First-principles data

With r²SCAN, we obtain for Cu2FeGeS4 in I-4, #82 a C16 of 0.8 GPa.
With r²SCAN+rVV10, we obtain for C6H16CoN10O8 in P-1, #2 a C24 of -1.8 GPa, a C25 of -6.7 GPa, a C26 of -5.7 GPa, a C34 of -10.3 GPa, a C35 of -10.8 GPa and a C36 of -5.1 GPa.
With r²SCAN, we obtain for FePd3Pt2 in Cmmm, #65 a C44 of 101 GPa, a C55 of 105 GPa and a C66 of 109 GPa.
With r²SCAN, we obtain for Pd7Ge in Fm-3m a C11 of 210 GPa, a C12 of 169 GPa and a C44 of 62.9 GPa.
Calculations on Y6As2Te3Se in C2/m, #12 with r²SCAN+rVV10 yield a C46 of -10.6 GPa.
With r²SCAN, we obtain for CaAg2SiS4 in I222 a C44 of 13.4 GPa, a C55 of 11.2 GPa and a C66 of 15.3 GPa.
Calculations on Sr2Co(OH)6 in P21/c, #14 with r²SCAN+U yield a C11 of 84.8 GPa, a C12 of 44.4 GPa, a C13 of 39.5 GPa, a C22 of 100 GPa, a C23 of 41.5 GPa and a C33 of 95.7 GPa.
Calculations on Y3CBi in Cmcm, #63 with r²SCAN yield a C11 of 118 GPa, a C12 of 47.2 GPa, a C13 of 58.2 GPa, a C22 of 93.7 GPa, a C23 of 53.9 GPa and a C33 of 154 GPa.
With r²SCAN, we obtain for Mn3Rh4Sn in I4/mmm, #139 a C11 of 307 GPa, a C12 of 86.7 GPa, a C13 of 130 GPa, a C33 of 275 GPa, a C44 of 107 GPa and a C66 of 67.1 GPa.
Calculations on ZrTi2Ga4 in I4/mmm, #139 with r²SCAN yield a C11 of 231 GPa, a C12 of 102 GPa, a C13 of 64.6 GPa, a C33 of 200 GPa, a C44 of 62.3 GPa and a C66 of 126 GPa.
Calculations on LaInGeS4 in P21 with r²SCAN+rVV10 yield a C11 of 53.5 GPa, a C12 of 11.9 GPa, a C13 of 14.4 GPa, a C22 of 48.0 GPa, a C23 of 4.9 GPa and a C33 of 36.8 GPa.
Calculations on Hf2Ti2C3 in C2/m, #12 with r²SCAN yield a C11 of 368 GPa, a C12 of 102 GPa, a C13 of 95.1 GPa, a C22 of 441 GPa, a C23 of 86.7 GPa and a C33 of 385 GPa.
With r²SCAN+rVV10, we obtain for KLu(C2O4)2·4H2O in I41/a a C11 of 105 GPa, a C12 of 23.2 GPa, a C13 of 19.5 GPa, a C33 of 44.7 GPa, a C44 of 13.3 GPa and a C66 of -0.1 GPa.
Calculations on Sr2NiIrO6 in P1, #1 with r²SCAN+U yield a C11 of 247 GPa, a C12 of 95.2 GPa, a C13 of 100 GPa, a C22 of 250 GPa, a C23 of 111 GPa and a C33 of 250 GPa.
With r²SCAN, we obtain for La2In3Sn3 in Pmmm, #47 a C11 of 86.1 GPa, a C12 of 44.5 GPa, a C13 of 42.9 GPa, a C22 of 83.4 GPa, a C23 of 42.4 GPa and a C33 of 86.8 GPa.
With r²SCAN+rVV10, we obtain for C6H6KLiO7 in P-1, #2 a C24 of -2.5 GPa, a C25 of 0.3 GPa, a C26 of -27.1 GPa, a C34 of 0.4 GPa, a C35 of -0.5 GPa and a C36 of -3.2 GPa.
Calculations on GaSnSe in R-3m, #166 with r²SCAN+rVV10 yield a C11 of 53.0 GPa, a C12 of 25.7 GPa, a C13 of 13.9 GPa, a C33 of 41.2 GPa, a C44 of 12.1 GPa and a C14 of -1.5 GPa.
With r²SCAN, we obtain for LuY15O24 in C2, #5 a C46 of -0.1 GPa.
Calculations on MgZr2Nb in P4/mmm, #123 with r²SCAN yield a C11 of 117 GPa, a C12 of 83.3 GPa, a C13 of 60.9 GPa, a C33 of 84.6 GPa, a C44 of 45.4 GPa and a C66 of 46.8 GPa.
Calculations on MnFe2SnC in C2/m, #12 with r²SCAN yield a C46 of 9.6 GPa.
With r²SCAN+rVV10, we obtain for AgIn2Te3 in Imm2, #44 a C44 of 12.4 GPa, a C55 of 17.8 GPa and a C66 of 10.0 GPa.
Calculations on Ca2PdSn in Amm2 with r²SCAN yield a C11 of 38.6 GPa, a C12 of 31.0 GPa, a C13 of 46.4 GPa, a C22 of 64.0 GPa, a C23 of 28.5 GPa and a C33 of 75.6 GPa.
Calculations on Cs6K3GaSb4 in P63/mmc, #194 with r²SCAN+rVV10 yield a C11 of 29.6 GPa, a C12 of 10.0 GPa, a C13 of 9.0 GPa, a C33 of 27.5 GPa and a C44 of 8.0 GPa.
Calculations on VAs2O7 in P21 with r²SCAN+U and HSE06 yield a C46 of -21.2 GPa.